First-principles data

crystal & symmetry & functional & remark & result \\
\hline
amorphous Hf$_{0.5}$Nb$_{0.37}$Ta$_{0.13}$O$_{2.25}$ & - & r2SCAN+rVV10 & a learned potential made the glass & average Born effective charge of Hf 5.24 e; average Born effective charge of Nb 5.72 e; average Born effective charge of O -2.42 e; average Born effective charge of Ta 5.68 e \\
TiMnPt2Ga2 & P-3m1 & DFT-r2SCAN & - & free-carrier plasma frequency 5.46 eV; Fermi velocity v$_F$ (rms) 6.66 ×10⁵ m/s; product of electrical resistivity ρ and carrier mean free path λ 11.5 ×10⁻¹⁶ Ω m²; smallest principal plasma frequency 5.37 eV; largest principal plasma frequency 5.64 eV; product of bulk resistivity and mean free path (ρ$_{0λ}$) along the optimal axis 10.4 ×10⁻¹⁶ Ω m² \\